Simulation summary

formula  symmetry  theory  result
AgZn6Ga12  R-3  DFT (r2SCAN)  number of electrons in occupied 4p states per Ga atom 2.3; DOS-weighted average of E − E_F over occupied Ga 4p states -3.87 eV
Mg2Fe3Sn  R-3m  DFT (r2SCAN)  number of electrons in occupied 3d states per Fe atom 6.8; DOS-weighted average of E − E_F over occupied Fe 3d states -2.51 eV; number of electrons in occupied 5s states per Sn atom 1.5; DOS-weighted average of E − E_F over occupied Sn 5s states -8.52 eV; number of electrons in occupied 5p states per Sn atom 3.7; DOS-weighted average of E − E_F over occupied Sn 5p states -3.79 eV
ordered Hf0.5Zr1.5BiP  P3m1  DFT (r2SCAN)  number of electrons in occupied 6p states per Bi atom 3.6; DOS-weighted average of E − E_F over occupied Bi 6p states -2.72 eV; number of electrons in occupied 3p states per P atom 3.7; DOS-weighted average of E − E_F over occupied P 3p states -4.16 eV
Zr3NbAl2C2  P3m1  DFT (r2SCAN)  number of electrons in occupied 4d states per Zr atom 2.9; DOS-weighted average of E − E_F over occupied Zr 4d states -2.36 eV; number of electrons in occupied 4d states per Nb atom 4.1; DOS-weighted average of E − E_F over occupied Nb 4d states -2.73 eV; number of electrons in occupied 3p states per Al atom 2.2; DOS-weighted average of E − E_F over occupied Al 3p states -2.13 eV
C28H36N2  P-1  r2SCAN+rVV10  number of electrons in occupied 2p states per C atom 2.9; C 2p-band center vs. VBM (occupied states) -4.27 eV; number of electrons in occupied 1s states per H atom 0.7; H 1s-band center vs. VBM (occupied states) -5.04 eV; number of electrons in occupied 2p states per N atom 3.5; N 2p-band center vs. VBM (occupied states) -3.05 eV
TiRuPdAl  P4mm  DFT (r2SCAN)  number of electrons in occupied 3p states per Al atom 2.2; DOS-weighted average of E − E_F over occupied Al 3p states -4.18 eV
BiMgRuO6  P-31c  DFT (r2SCAN)  number of electrons in occupied 6s states per Bi atom 1.1; Bi 6s-band center vs. VBM (occupied states) -9.18 eV; number of electrons in occupied 6p states per Bi atom 1.1; Bi 6p-band center vs. VBM (occupied states) -4.80 eV; number of electrons in occupied 4d states per Ru atom 5.5; Ru 4d-band center vs. VBM (occupied states) -4.29 eV
Co2OF3  C2/m  r2SCAN+U  number of electrons in occupied 3d states per Co atom 7.0; Co 3d-band center vs. VBM (occupied states) -3.60 eV; number of electrons in occupied 2p states per O atom 5.1; O 2p-band center vs. VBM (occupied states) -2.87 eV; number of electrons in occupied 2p states per F atom 5.7; F 2p-band center vs. VBM (occupied states) -4.56 eV
Fe2Al13  P-1  DFT (r2SCAN)  number of electrons in occupied 3d states per Fe atom 6.9; DOS-weighted average of E − E_F over occupied Fe 3d states -2.30 eV; number of electrons in occupied 3p states per Al atom 2.1; DOS-weighted average of E − E_F over occupied Al 3p states -4.45 eV
Y2Zn3In  Fmmm  DFT (r2SCAN)  number of electrons in occupied 5p states per In atom 3.1; DOS-weighted average of E − E_F over occupied In 5p states -2.17 eV
LaScPt  P4/nmm  DFT (r2SCAN)  number of electrons in occupied 5d states per La atom 2.4; DOS-weighted average of E − E_F over occupied La 5d states -1.55 eV; number of electrons in occupied 4f states per La atom 0.1; DOS-weighted average of E − E_F over occupied La 4f states -2.06 eV; number of electrons in occupied 3d states per Sc atom 1.8; DOS-weighted average of E − E_F over occupied Sc 3d states -2.02 eV
KV(CO3)(PO4)  P21  r2SCAN+U  number of electrons in occupied 3p states per P atom 1.0; P 3p-band center vs. VBM (occupied states) -5.95 eV; number of electrons in occupied 2p states per O atom 4.9; O 2p-band center vs. VBM (occupied states) -3.50 eV
HAsTeO5  P21/c  r2SCAN+rVV10  number of electrons in occupied 5s states per Te atom 1.5; Te 5s-band center vs. VBM (occupied states) -7.97 eV; number of electrons in occupied 5p states per Te atom 1.8; Te 5p-band center vs. VBM (occupied states) -4.31 eV; number of electrons in occupied 2p states per O atom 5.0; O 2p-band center vs. VBM (occupied states) -2.78 eV
Pd8Au2Ge  C2/m  DFT (r2SCAN)  number of electrons in occupied 4p states per Ge atom 2.5; DOS-weighted average of E − E_F over occupied Ge 4p states -4.42 eV
GaC4N2H4I3  P-1  r2SCAN+rVV10  number of electrons in occupied 4s states per Ga atom 1.0; Ga 4s-band center vs. VBM (occupied states) -6.95 eV; number of electrons in occupied 4p states per Ga atom 1.6; Ga 4p-band center vs. VBM (occupied states) -4.75 eV; number of electrons in occupied 2p states per C atom 2.5; C 2p-band center vs. VBM (occupied states) -5.45 eV
Au7P10I  P-62m  DFT (r2SCAN)  number of electrons in occupied 5d states per Au atom 9.6; Au 5d-band center vs. VBM (occupied states) -3.88 eV; number of electrons in occupied 3p states per P atom 3.5; number of electrons in occupied 5p states per I atom 5.5; I 5p-band center vs. VBM (occupied states) -1.72 eV
PbBiMnO6  P-31c  DFT (r2SCAN)  number of electrons in occupied 6p states per Bi atom 1.1; DOS-weighted average of E − E_F over occupied Bi 6p states -5.05 eV; number of electrons in occupied 3d states per Mn atom 4.8; DOS-weighted average of E − E_F over occupied Mn 3d states -3.87 eV; number of electrons in occupied 2p states per O atom 4.9; DOS-weighted average of E − E_F over occupied O 2p states -3.39 eV
La3Ru2Sn3  C2/m  DFT (r2SCAN)  number of electrons in occupied 5d states per La atom 2.1; DOS-weighted average of E − E_F over occupied La 5d states -2.33 eV; number of electrons in occupied 4f states per La atom 0.2; DOS-weighted average of E − E_F over occupied La 4f states -1.43 eV; number of electrons in occupied 4d states per Ru atom 7.4; DOS-weighted average of E − E_F over occupied Ru 4d states -2.11 eV
MnSnS2  R-3m  DFT (r2SCAN)  number of electrons in occupied 3d states per Mn atom 5.2; DOS-weighted average of E − E_F over occupied Mn 3d states -3.77 eV; number of electrons in occupied 5s states per Sn atom 1.7; DOS-weighted average of E − E_F over occupied Sn 5s states -6.49 eV; number of electrons in occupied 5p states per Sn atom 2.1; number of electrons in occupied 3p states per S atom 4.7
Hg(ClO3)(OH)  Pbcm  r2SCAN+rVV10  number of electrons in occupied 5d states per Hg atom 9.8; Hg 5d-band center vs. VBM (occupied states) -4.73 eV; number of electrons in occupied 1s states per H atom 0.3; H 1s-band center vs. VBM (occupied states) -6.81 eV; number of electrons in occupied 3p states per Cl atom 2.4; Cl 3p-band center vs. VBM (occupied states) -6.79 eV
Ni3Rh2Se8  C2/m  DFT (r2SCAN)  number of electrons in occupied 3d states per Ni atom 8.6; DOS-weighted average of E − E_F over occupied Ni 3d states -2.63 eV; number of electrons in occupied 4d states per Rh atom 8.0; DOS-weighted average of E − E_F over occupied Rh 4d states -2.93 eV; number of electrons in occupied 4p states per Se atom 4.3; DOS-weighted average of E − E_F over occupied Se 4p states -3.80 eV
Au5SnSi  P4/mmm  DFT (r2SCAN)  number of electrons in occupied 5d states per Au atom 9.7; DOS-weighted average of E − E_F over occupied Au 5d states -4.91 eV; number of electrons in occupied 5s states per Sn atom 1.7; DOS-weighted average of E − E_F over occupied Sn 5s states -7.19 eV; number of electrons in occupied 5p states per Sn atom 2.9; DOS-weighted average of E − E_F over occupied Sn 5p states -3.98 eV
BaSn4Te5  Immm  r2SCAN+rVV10  number of electrons in occupied 5p states per Ba atom 6.0; Ba 5p-band center vs. VBM (occupied states) -13.63 eV; number of electrons in occupied 5s states per Sn atom 1.9; Sn 5s-band center vs. VBM (occupied states) -6.25 eV; number of electrons in occupied 5p states per Sn atom 1.9; number of electrons in occupied 5s states per Te atom 1.8
SrCa2Sn3Te6  C2/m  r2SCAN+rVV10  number of electrons in occupied 5s states per Sn atom 1.9; Sn 5s-band center vs. VBM (occupied states) -5.92 eV; number of electrons in occupied 5p states per Sn atom 1.8; number of electrons in occupied 5s states per Te atom 1.8; Te 5s-band center vs. VBM (occupied states) -11.05 eV; number of electrons in occupied 5p states per Te atom 4.9
Ho2SiO4S  Pbcm  DFT (r2SCAN)  number of electrons in occupied 5d states per Ho atom 1.3; Ho 5d-band center vs. VBM (occupied states) -4.92 eV; number of electrons in occupied 3p states per Si atom 0.9; Si 3p-band center vs. VBM (occupied states) -6.93 eV; number of electrons in occupied 2p states per O atom 5.0; O 2p-band center vs. VBM (occupied states) -5.34 eV
Sc6GeS4  Cmcm  DFT (r2SCAN)  number of electrons in occupied 3p states per S atom 4.7; DOS-weighted average of E − E_F over occupied S 3p states -5.60 eV
RbCoRhSe3  P21/m  DFT (r2SCAN)  number of electrons in occupied 4p states per Se atom 4.6; Se 4p-band center vs. VBM (occupied states) -3.23 eV
Rb2ZnSi3O8  P1  DFT (r2SCAN)  number of electrons in occupied 4p states per Rb atom 6.0; Rb 4p-band center vs. VBM (occupied states) -8.93 eV; number of electrons in occupied 3d states per Zn atom 9.9; Zn 3d-band center vs. VBM (occupied states) -3.50 eV; number of electrons in occupied 3p states per Si atom 0.9; Si 3p-band center vs. VBM (occupied states) -4.80 eV
Cs4K2BiP  P-6m2  r2SCAN+rVV10  number of electrons in occupied 5p states per Cs atom 6.0; Cs 5p-band center vs. VBM (occupied states) -9.95 eV; number of electrons in occupied 3p states per K atom 6.0; K 3p-band center vs. VBM (occupied states) -15.00 eV; number of electrons in occupied 6s states per Bi atom 1.8; Bi 6s-band center vs. VBM (occupied states) -8.94 eV
ScMgZr2  P4/mmm  DFT (r2SCAN)  number of electrons in occupied 3d states per Sc atom 1.8; DOS-weighted average of E − E_F over occupied Sc 3d states -0.95 eV; number of electrons in occupied 4d states per Zr atom 3.3; DOS-weighted average of E − E_F over occupied Zr 4d states -1.09 eV
Ti2Pt2Cu2InAl  P-4m2  DFT (r2SCAN)  number of electrons in occupied 3d states per Ti atom 2.9; DOS-weighted average of E − E_F over occupied Ti 3d states -2.24 eV; number of electrons in occupied 5d states per Pt atom 8.9; DOS-weighted average of E − E_F over occupied Pt 5d states -4.21 eV; number of electrons in occupied 3d states per Cu atom 9.7; DOS-weighted average of E − E_F over occupied Cu 3d states -3.27 eV
RbCuMnS3  P21/m  DFT (r2SCAN)  number of electrons in occupied 4p states per Rb atom 6.0; DOS-weighted average of E − E_F over occupied Rb 4p states -11.57 eV; number of electrons in occupied 3d states per Cu atom 9.6; DOS-weighted average of E − E_F over occupied Cu 3d states -2.62 eV; number of electrons in occupied 3d states per Mn atom 5.3; DOS-weighted average of E − E_F over occupied Mn 3d states -3.89 eV